DFT results

With r²SCAN+U, we obtain for NpLiF₆ (C2/m, #12) a dNN(Li–F) of 2.00 Å and a dNN(Np–F) of 2.07 Å.
Calculations on PuCuTlBr₅ (C2/c, #15) with r²SCAN+U yield a dNN(Cu–Br) of 2.43 Å, a dNN(Pu–Br) of 2.88 Å and a dNN(Tl–Br) of 3.29 Å.
Calculations on Zn₁₀Ag₂Sc (Fmmm, #69) with DFT (r2SCAN) yield a distance between nearest zinc atoms of 2.54 Å, a dNN(Ag–Zn) of 2.62 Å and a dNN(Sc–Zn) of 3.08 Å.
Calculations on PdNiMg₂As₂ (Ibam, #72) with DFT (r2SCAN) yield a dNN(Ni–As) of 2.42 Å, a dNN(Pd–As) of 2.63 Å and a dNN(Mg–As) of 2.67 Å.
With DFT (r2SCAN), we obtain for Zn₄Cu₂Mg (I4/mmm, #139) a distance between nearest copper atoms of 2.45 Å, a distance between nearest zinc atoms of 2.49 Å and a dNN(Mg–Zn) of 2.74 Å.
With DFT (r2SCAN), we obtain for Pb₂Cd₂K₃Cs (Pm, #6) a dNN(Cd–Pb) of 2.85 Å, a dNN(K–Pb) of 3.74 Å, a dNN(Cs–Pb) of 3.88 Å and a distance between nearest potassium atoms of 3.91 Å.
Calculations on In₃Ru₂NiSc₃ (P6̄2m, #189) with DFT (r2SCAN) yield a dNN(Ni–In) of 2.60 Å, a dNN(Ru–In) of 2.79 Å and a dNN(Sc–Ru) of 2.84 Å.
With DFT (r2SCAN), we obtain for SnYGe₂ (P4/mmm, #123) a dNN(Sn–Ge) of 3.09 Å and a dNN(Y–Ge) of 3.09 Å.
With r²SCAN+U, we obtain for ZnCr₂O₉P₂ (Pnma, #62) a dNN(P–O) of 1.49 Å, a dNN(Cr–O) of 1.91 Å and a dNN(Zn–O) of 2.02 Å.
Calculations on Au₂Pd₇Ca₃ (R3̄m, #166) with DFT (r2SCAN) yield a distance between nearest palladium atoms of 2.68 Å, a dNN(Pd–Au) of 2.76 Å, a dNN(Ca–Pd) of 3.08 Å and a dNN(Ca–Au) of 3.12 Å.
With r²SCAN+U, we obtain for bixbyite-type Cr₂O₃ a dNN(Cr–O) of 1.96 Å.
Calculations on Ga₆Fe₆Ti (Immm, #71) with DFT (r2SCAN) yield a distance between nearest iron atoms of 2.47 Å, a dNN(Fe–Ga) of 2.53 Å and a dNN(Ti–Ga) of 2.70 Å.
Calculations on TaAg₃S₄ (Pmn2₁, #31) with DFT (r2SCAN) yield a dNN(Ta–S) of 2.28 Å and a dNN(Ag–S) of 2.52 Å.
Calculations on VCrNaSe₄ (Pm, #6) with DFT (r2SCAN) yield a dNN(V–Se) of 2.42 Å, a dNN(Cr–Se) of 2.51 Å and a dNN(Na–Se) of 2.91 Å.
Calculations on Y5AlSi5 (Cmcm) with DFT (r2SCAN) yield a distance between nearest silicon atoms of 2.44 Å, a dNN(Al–Si) of 2.67 Å and a dNN(Y–Si) of 2.94 Å.
Calculations on BiPS₄ (Ibca, #73) with r²SCAN+rVV10 yield a dNN(P–S) of 2.04 Å and a dNN(Bi–S) of 2.75 Å.
Calculations on Y2S3 (Pnma) with DFT (r2SCAN) yield a dNN(Y–S) of 2.74 Å.
Calculations on Dy2MoO6 (C2/c) with DFT (r2SCAN) yield a dNN(Mo–O) of 1.79 Å and a dNN(Dy–O) of 2.17 Å.
Calculations on C₈H₇FO₂ (P2₁/c, #14) with r²SCAN+rVV10 yield a dNN(H–O) of 1.01 Å, a dNN(C–H) of 1.08 Å, a dNN(C–O) of 1.25 Å, a dNN(C–F) of 1.35 Å and a distance between nearest carbon atoms of 1.38 Å.
With DFT (r2SCAN), we obtain for Al₃Pt₂Ca (C2/m, #12) a dNN(Pt–Al) of 2.40 Å and a dNN(Ca–Pt) of 3.10 Å.
Calculations on Ca2Ag4F9 (C2/c) with DFT (r2SCAN) yield a dNN(Ag–F) of 2.21 Å and a dNN(Ca–F) of 2.25 Å.
With DFT (r2SCAN), we obtain for Sn₂CuPd₄Ca (R3̄m, #166) a dNN(Pd–Cu) of 2.50 Å, a dNN(Pd–Sn) of 2.68 Å and a dNN(Ca–Pd) of 3.05 Å.
With DFT (r2SCAN), we obtain for Ga₂In₂Zn (P4/mbm, #127) a dNN(Zn–Ga) of 2.57 Å and a dNN(In–Ga) of 2.98 Å.
Calculations on Zn₄MoTa (F4̄3m, #216) with DFT (r2SCAN) yield a distance between nearest zinc atoms of 2.45 Å, a dNN(Mo–Zn) of 2.89 Å and a dNN(Ta–Zn) of 2.89 Å.
With DFT (r2SCAN), we obtain for YLa₃O₆ (Ia3̄, #206) a dNN(Y–O) of 2.33 Å and a dNN(La–O) of 2.41 Å.
With DFT (r2SCAN), we obtain for SrPd2GaGe (P4/nmm) a dNN(Pd–Ge) of 2.53 Å, a dNN(Pd–Ga) of 2.57 Å and a dNN(Sr–Pd) of 3.34 Å.
With DFT (r2SCAN), we obtain for Pb₂Li₆O₇ (P1̄, #2) a dNN(Li–O) of 1.88 Å and a dNN(Pb–O) of 2.08 Å.
Calculations on Ga₈Yb₃ (Immm, #71) with DFT (r2SCAN) yield a distance between nearest gallium atoms of 2.43 Å and a dNN(Yb–Ga) of 3.15 Å.
Calculations on Ba3Nb2MoO9 (P-3m1) with r²SCAN+U yield a dNN(Nb–O) of 1.98 Å, a dNN(Mo–O) of 2.12 Å and a dNN(Ba–O) of 2.89 Å.
Calculations on C₇H₁₄Cl₂N₄O₂Zn (P1̄, #2) with r²SCAN+rVV10 yield a dNN(H–Cl) of 2.26 Å.
With r²SCAN+rVV10, we obtain for InPtBa₂ (Cm, #8) a dNN(Pt–In) of 2.74 Å and a dNN(Ba–Pt) of 3.26 Å.
With r²SCAN+U, we obtain for Ag6NpCl12 (R-3) a dNN(Ag–Cl) of 2.55 Å and a dNN(Np–Cl) of 2.62 Å.